First-principles data

- Au₂WSiTe₅ (P1̄, #2): r2SCAN+rVV10 ΔHf 0.02 eV atom⁻¹
- calcium platinum phosphide (CaPt₆P₂) (Pa3̄, #205): r²SCAN ΔHf -0.74 eV atom⁻¹